Simulation summary

Compound & Symmetry & Theory & Result \\
\hline
TcLi$_{2}$F$_{6}$ & P4$_{2}$/mnm & r²SCAN shifted to the HSE06 gap & n$_{∞}$ 1.57; ε$_{∞}$ 2.47; refractive index at a wavelength of 589 nm 1.59; Δn(λ → ∞) 0.039; double refraction for 589 nm light 0.042; Abbe number V$_{d}$ 56 \\
ZnTeF$_{6}$ & R-3 & r²SCAN shifted to the HSE06 gap & n$_{∞}$ 1.70; ε$_{∞}$ 2.88; refractive index at a wavelength of 589 nm 1.73; Δn(λ → ∞) 0.010; double refraction for 589 nm light 0.010; Abbe number V$_{d}$ 27 \\
AcBaSbTe & R3m & r²SCAN+rVV10 shifted to the HSE06 gap & n$_{∞}$ 2.90; ε$_{∞}$ 8.43; refractive index at a wavelength of 589 nm 3.19; Δn(λ → ∞) 0.084; double refraction for 589 nm light 0.017; photon energy at which the direct absorption coefficient reaches 1 μm⁻¹ 1.36 eV \\
Ca2GaGeP & P21/m & r²SCAN+rVV10 shifted to the HSE06 gap & n$_{∞}$ 3.63; ε$_{∞}$ 13.2; refractive index at a wavelength of 589 nm 3.83; Δn(λ → ∞) 0.888; double refraction for 589 nm light 0.932; photon energy at which the direct absorption coefficient reaches 1 μm⁻¹ 1.24 eV \\
Zn(NO$_{3}$)$_{2}$·2H$_{2}$O & P2$_{1}$/c & r²SCAN+rVV10 shifted to the HSE06 gap & n$_{∞}$ 1.64; ε$_{∞}$ 2.68; refractive index at a wavelength of 589 nm 1.66; Δn(λ → ∞) 0.212; double refraction for 589 nm light 0.225; Abbe number V$_{d}$ 45 \\
PdRbCs$_{2}$O$_{2}$ & Pnnm & r²SCAN+rVV10 shifted to the HSE06 gap & n$_{∞}$ 2.02; ε$_{∞}$ 4.09; refractive index at a wavelength of 589 nm 1.90; Δn(λ → ∞) 0.070; double refraction for 589 nm light 0.342; photon energy at which the direct absorption coefficient reaches 1 μm⁻¹ 1.85 eV \\
C14H20O8 & C2 & r²SCAN+rVV10 shifted to the HSE06 gap & n$_{∞}$ 1.57; ε$_{∞}$ 2.46; refractive index at a wavelength of 589 nm 1.58; Δn(λ → ∞) 0.051; double refraction for 589 nm light 0.054; Abbe number V$_{d}$ 70 \\
KZn(BH4)3 & R3, no. 146 & r²SCAN shifted to the HSE06 gap & n$_{∞}$ 1.52; ε$_{∞}$ 2.31; refractive index at a wavelength of 589 nm 1.54; Δn(λ → ∞) 0.047; double refraction for 589 nm light 0.051; Abbe number V$_{d}$ 48 \\
RhGaSe$_{3}$ & Pnma & r²SCAN+rVV10 shifted to the HSE06 gap & n$_{∞}$ 3.04; ε$_{∞}$ 9.24; refractive index at a wavelength of 589 nm 3.75; Δn(λ → ∞) 0.215; double refraction for 589 nm light 0.324; photon energy at which the direct absorption coefficient reaches 1 μm⁻¹ 2.18 eV \\
PuScBaO$_{6}$ & P-31c & r²SCAN shifted to the HSE06 gap & n$_{∞}$ 2.07; ε$_{∞}$ 4.28; refractive index at a wavelength of 589 nm 2.16; Δn(λ → ∞) 0.144; double refraction for 589 nm light 0.170; Abbe number V$_{d}$ 14 \\
ordered Rb$_{0.5}$K$_{0.5}$Au$_{2}$As & I-4 & r²SCAN+rVV10 shifted to the HSE06 gap & n$_{∞}$ 3.41; ε$_{∞}$ 11.6; refractive index at a wavelength of 589 nm 4.37; Δn(λ → ∞) 0.769; double refraction for 589 nm light 2.841; photon energy at which the direct absorption coefficient reaches 1 μm⁻¹ 1.28 eV \\
MoP$_{4}$O$_{12}$ & P-1 & r²SCAN+U shifted to the HSE06 gap & n$_{∞}$ 1.73; ε$_{∞}$ 2.98; refractive index at a wavelength of 589 nm 1.78; Δn(λ → ∞) 0.112; double refraction for 589 nm light 0.169; photon energy at which the direct absorption coefficient reaches 1 μm⁻¹ 2.51 eV \\
Sn$_{2}$Cs$_{3}$Br$_{5}$Cl$_{2}$ & I4/mmm & r²SCAN+rVV10 shifted to the HSE06 gap & n$_{∞}$ 2.21; ε$_{∞}$ 4.89; refractive index at a wavelength of 589 nm 2.45; Δn(λ → ∞) 0.348; double refraction for 589 nm light 0.468; photon energy at which the direct absorption coefficient reaches 1 μm⁻¹ 1.30 eV \\
TiCs$_{2}$S$_{3}$ & Cmcm & r²SCAN+rVV10 shifted to the HSE06 gap & n$_{∞}$ 2.23; ε$_{∞}$ 4.97; refractive index at a wavelength of 589 nm 2.56; Δn(λ → ∞) 0.250; double refraction for 589 nm light 0.782; photon energy at which the direct absorption coefficient reaches 1 μm⁻¹ 2.23 eV \\
Cs2Ag2TiTe4 & C222 & r²SCAN+rVV10 shifted to the HSE06 gap & n$_{∞}$ 2.54; ε$_{∞}$ 6.46; refractive index at a wavelength of 589 nm 3.05; Δn(λ → ∞) 0.046; double refraction for 589 nm light 0.137; photon energy at which the direct absorption coefficient reaches 1 μm⁻¹ 2.17 eV \\
TlLiNa$_{2}$F$_{6}$ & P2$_{1}$/c & r²SCAN shifted to the HSE06 gap & n$_{∞}$ 1.49; ε$_{∞}$ 2.23; refractive index at a wavelength of 589 nm 1.51; Δn(λ → ∞) 0.017; double refraction for 589 nm light 0.018; Abbe number V$_{d}$ 49 \\
PbK$_{2}$GeBr$_{6}$ & R3 & r²SCAN+rVV10 shifted to the HSE06 gap & n$_{∞}$ 2.14; ε$_{∞}$ 4.57; refractive index at a wavelength of 589 nm 2.35; Δn(λ → ∞) 0.021; double refraction for 589 nm light 0.036; photon energy at which the direct absorption coefficient reaches 1 μm⁻¹ 2.41 eV \\
BaZn2(PO4)2 & P21/c & r²SCAN shifted to the HSE06 gap & n$_{∞}$ 1.60; ε$_{∞}$ 2.58; refractive index at a wavelength of 589 nm 1.62; Δn(λ → ∞) 0.007; double refraction for 589 nm light 0.008; Abbe number V$_{d}$ 70 \\
La$_{2}$GeBr$_{2}$ & R-3m & r²SCAN+rVV10 shifted to the HSE06 gap & n$_{∞}$ 3.27; ε$_{∞}$ 10.7; refractive index at a wavelength of 589 nm 2.70; Δn(λ → ∞) 0.782; double refraction for 589 nm light 0.927; photon energy at which the direct absorption coefficient reaches 1 μm⁻¹ 0.86 eV \\
Sm(IO$_{3}$)$_{3}$·2H$_{2}$O & P-1 & r²SCAN+rVV10 shifted to the HSE06 gap & n$_{∞}$ 1.93; ε$_{∞}$ 3.71; refractive index at a wavelength of 589 nm 1.97; Δn(λ → ∞) 0.063; double refraction for 589 nm light 0.069; Abbe number V$_{d}$ 31 \\
2H-CoBaO$_{3}$ & - & r²SCAN+U shifted to the HSE06 gap & n$_{∞}$ 2.32; ε$_{∞}$ 5.38; refractive index at a wavelength of 589 nm 2.47; Δn(λ → ∞) 0.285; double refraction for 589 nm light 0.369; photon energy at which the direct absorption coefficient reaches 1 μm⁻¹ 3.03 eV \\
VRbOF$_{4}$ & P2$_{1}$/c & r²SCAN shifted to the HSE06 gap & n$_{∞}$ 1.63; ε$_{∞}$ 2.65; refractive index at a wavelength of 589 nm 1.65; Δn(λ → ∞) 0.085; double refraction for 589 nm light 0.091; Abbe number V$_{d}$ 38 \\
MgCa$_{5}$Te$_{6}$ & C2/m & r²SCAN shifted to the HSE06 gap+SOC & n$_{∞}$ 2.49; ε$_{∞}$ 6.21; refractive index at a wavelength of 589 nm 2.70; Δn(λ → ∞) 0.001; double refraction for 589 nm light 0.003; photon energy at which the direct absorption coefficient reaches 1 μm⁻¹ 2.82 eV \\
Ba5Ta2O9(O2) & C2/c & r²SCAN shifted to the HSE06 gap & n$_{∞}$ 1.95; ε$_{∞}$ 3.80; refractive index at a wavelength of 589 nm 1.98; Δn(λ → ∞) 0.019; double refraction for 589 nm light 0.021; Abbe number V$_{d}$ 40 \\